Computed values

Within r2SCAN, the magnesium ruthenium tin oxide MgRuSn2O6 (C2/m, no. 12) (remark: doubtful: it relaxed to a cell whose proportions differ from the given one's by over 8%) is found to have a unit cell volume (Z = 2) of 230.4 Å³.